DFT results

According to rev-vdW-DF2, Hf3TaS5Te3 [P3m1, no. 156] has an enthalpy of formation of -1.22 eV per atom.

According to HSE06, AgCrOF4 [P-1, no. 2] has a computed Eg (one spin channel) of 5.52 eV.